{"formula": "Cs24 O48 Pr8 Sb15 Sc1", "sg": "P3m1, #156", "xc": "r²SCAN", "unit-cell volume [Å³]": 2249, "number of atoms in the cell": 96}
{"formula": "B2 PtAl", "sg": "Pm-3m", "xc": "PET-OMat-S (machine-learned potential)", "cell volume V [Å³]": 29.52, "number of formula units Z": 1}
{"formula": "rock-salt CaSe", "xc": "r²SCAN", "unit cell volume (8 atoms) [Å³]": 209.6}
{"formula": "Ca1 N1 O1 Y1", "sg": "P4/mmm, #123", "xc": "GGA-PBEsol", "volume of the unit cell [Å³]": 55.97, "number of atoms in the cell": 4, "volume per atom [Å³]": 13.99}